DFT results

Q: What does DFT-r2SCAN give for Ca4LaZn5 (P4/mmm)?
A: The net magnetic moment is 0.02 μB/atom.

Task: estimate the DSH result for AuPF6 (F-43m).
Answer: theoretical band gap 6.56 eV

Task: estimate the DFT-r2SCAN result for MgGeN2 (I-42d).
Answer: mean electron effective mass 0.25 m_e

Task: estimate the r2SCAN+rVV10 result for C10H6Cu2N4 (C2/c).
Answer: gap slope with pressure -42.8 meV/GPa, theoretical gap slope with log volume 0.56 eV, theoretical least direct gap slope with log volume -0.12 eV and hydrostatic bulk modulus 13.1 GPa

Q: What does DFT-r2SCAN give for Mg4Pd5Ga (P4/mmm)?
A: The mean Bader basin volume (Mg) is 5.5 Å³, the mean Bader basin volume (Pd) is 24.1 Å³ and the mean Bader basin volume (Ga) is 12.1 Å³.

Q: What does r2SCAN+rVV10 give for monoclinic HfTe3(001) grown on hexagonal Ta3AlC2(0001)?
A: The work of separation is 2.11 J/m², the shortest distance across is 2.75 Å and the contact potential is -0.27 eV.

Q: What does r2SCAN+rVV10 give for Ta4MoOSe9 (R3m)?
A: The spin polarisation of current is -25 %.

Task: estimate the DFT-PBEsol result for SrNiPdInSi (Pma2).
Answer: density of states within about 0.4 eV of the Fermi level 0.585 states/eV per atom

Task: estimate the DFT-r2SCAN result for Sc8RhZn2 (C2/m).
Answer: nearest neighbours (Sc–Rh) 2.65 Å and nearest neighbours (Sc–Zn) 2.67 Å

Q: What does DFT-r2SCAN give for V3Ge2Sn (Imm2) (remark: doubtful)?
A: The volume is 18.8 Å³/atom.

Q: What does DFT-r2SCAN give for YCoGa3 (Pnma)?
A: The field gradient Vzz (Y) is 5.05 ×10²¹ V/m², the field gradient's asymmetry (Y) is 0.58, the field gradient Vzz (Co) is 1.94 ×10²¹ V/m², the field gradient's asymmetry (Co) is 0.48, the quadrupole coupling size (Co) is 19.8 MHz and the highest NQR line (Co) is 4.13 MHz.

Q: What does DFT-r2SCAN give for Ni5Ge (P2/m) (remark: doubtful: the cells may be in different spin or electronic states, so their differences needn't come from the stated change)?
A: The density of states within about 0.4 eV of the Fermi level is 0.857 states/eV per atom.

Task: estimate the DFT-HSE06 result for a Mg-on-Ga substitution next to H at an interstitial site in beta-Ga2O3 (C2/m).
Answer: transition level above valence band (+1/0) 0.49 eV and transition level below conduction band (+1/0) 3.69 eV

Task: estimate the DFT-r2SCAN result for FeCo3 (I4/mmm).
Answer: log moment slope with log volume 0.50 and hydrostatic bulk modulus 200 GPa

Q: What does r2SCAN+U+rVV10 give for Rb4MnSbCl12 (P4/mmm)?
A: The gap slope with pressure is -92.0 meV/GPa, the theoretical gap slope with log volume is 1.47 eV, the log moment slope with log volume is 0.08 and the hydrostatic bulk modulus is 16.0 GPa.

Task: estimate the DFT-HSE06 result for Rb3KNa2Br6 (C2/m).
Answer: theoretical band gap 5.39 eV

Task: estimate the r2SCAN with HSE06 band edges result for an In monovacancy in Ba3In2O6 (I4/mmm).
Answer: transition level above valence band (+1/0) 0.80 eV, transition level below conduction band (+1/0) 1.30 eV, transition level above valence band (-2/-3) 1.37 eV and transition level below conduction band (-2/-3) 0.73 eV

Task: estimate the r2SCAN with HSE06 band edges result for Nd on Ca's site in BaCa2(CO3)2F2 (Cmcm) (in the growth that favours it most).
Answer: formation energy with Fermi level in mid gap 0.36 eV

Q: What does DFT-r2SCAN give for CaPdZn11 (C2/m)?
A: The unscreened plasma energy of free electrons is 5.69 eV, the least unscreened plasma energy over polarisations is 5.16 eV, the lowest plasmon is 11.97 eV, the plasmonic quality −ε1/ε2 at 633 nm is 0.86, the sunlight absorbed by an opaque piece is 24 % and the daylight through a 10 nm film is 22 %.

Task: estimate the DFT-r2SCAN result for ZnInON (Pca21).
Answer: bulk modulus 137 GPa

Q: What does DFT-r2SCAN give for Ag6InSb (P4/mmm)?
A: The interband ε2 (3 eV) is 8.8 and the interband ε2 (5 eV) is 4.3.

Q: What does DFT-r2SCAN give for Ti2Pt8Si (Immm)?
A: The reflectance (450 nm) is 60 %, the reflectance (550 nm) is 59 %, the reflectance (633 nm) is 57 % and the reflectance (650 nm) is 57 %.

Q: What does r2SCAN with HSE06's shift give for amorphous silicon aluminum germanium yttrium oxide (Al/(Si+Al+Ge+Y) = 0.17, Ge/(Si+Al+Ge+Y) = 0.13, Y/(Si+Al+Ge+Y) = 0.12) (remark: a learned potential made the glass)?
A: The theoretical Tauc gap is 6.033 eV and the refractive index at 633 nm is 1.575.

Q: What does DFT-r2SCAN give for RbAl3P6O20 (C2221)?
A: The elastic constant (C11) is 130 GPa, the elastic constant (C12) is 18.8 GPa, the elastic constant (C13) is 31.6 GPa, the elastic constant (C22) is 124 GPa, the elastic constant (C23) is 21.9 GPa and the elastic constant (C33) is 166 GPa.

Q: What does DFT-r2SCAN give for ZrCoSi (Pnma)?
A: The field gradient Vzz (Zr) is -3.90 ×10²¹ V/m², the field gradient's asymmetry (Zr) is 0.14, the quadrupole coupling size (Zr) is 16.6 MHz, the highest NQR line (Zr) is 4.96 MHz, the field gradient Vzz (Co) is 3.75 ×10²¹ V/m² and the field gradient's asymmetry (Co) is 0.82.

Task: estimate the r2SCAN+rVV10 with HSE06 band edges result for cubic Ge(110) covered by rhombohedral SrCN2(01-12).
Answer: valence offset (film less substrate) -3.29 eV and conduction offset (film less substrate) 0.442 eV

Task: estimate the vdW-DF3-opt2 result for YAg5As (P4/mmm).
Answer: theoretical band gap 0.00 eV

Q: What does DFT-r2SCAN give for Ti4Rh5Cu (P4/mmm)?
A: The plasma frequency is 3.80 eV, the rms Fermi velocity is 3.39 ×10⁵ m/s, the resistivity times mean free path is 12.2 ×10⁻¹⁶ Ω m², the lowest plasma frequency is 1.92 eV, the highest plasma frequency is 4.45 eV and the resistivity times mean free path along best axis is 8.80 ×10⁻¹⁶ Ω m².

Task: estimate the DFT-r2SCAN result for HfVCS (P-6m2).
Answer: density of states within about 0.2 eV of the Fermi level 0.435 states/eV per atom

Task: estimate the DFT-r2SCAN result for SrZrO3 (R-3).
Answer: formation energy -3.53 eV/atom
In experiments on SrZrO3 (Pnma), the formation enthalpy is -1767.3 kJ/mol (298 K).

Task: estimate the DFT-HSE06 result for CuNb2O6 (C2).
Answer: theoretical least direct gap 3.20 eV

Task: estimate the DFT-r2SCAN result for YAcUO6 (P-31c).
Answer: energy above hull 61 meV/atom, cohesive energy 6.97 eV/atom, density 7.16 g/cm³ and formation energy with spin-orbit coupling -3.648 eV/atom